Simulation summary

## Co4PtRh3 (R3m, No. 160)
MACE-MPA-0 (machine-learned potential) results
unit cell volume (hexagonal axes): 314.7 Å³
number of atoms in the cell: 24

## hexagonal Li3Sb (P63/mmc)
MACE-MPA-0 (machine-learned potential) results
unit cell volume (8 atoms): 157.0 Å³

## CuGaI4 (P2/m, No. 10)
PBE+D3(BJ) results
unit cell volume (6 atoms): 182.3 Å³

## matlockite-type SrClF (P4/nmm)
HSEsol results
unit cell volume (Z = 2): 114.8 Å³
volume per atom: 19.14 Å³

## In2Al2P3As (Amm2)
DFT (PBE) results
unit cell volume: 386.0 Å³
number of formula units Z: 2
volume per atom: 24.12 Å³

## La2CuSn6 (Amm2, No. 38)
SevenNet-l3i5 (machine-learned potential) results
unit cell volume (18 atoms): 492.9 Å³
volume per atom: 27.38 Å³

## Ba2CdBr6 (P-62m, No. 189)
r2SCAN+rVV10 results
unit cell volume (Z = 1): 268.8 Å³

## TiTaCrMn (F-43m, No. 216)
DFT (r2SCAN) results
unit cell volume (16 atoms): 227.7 Å³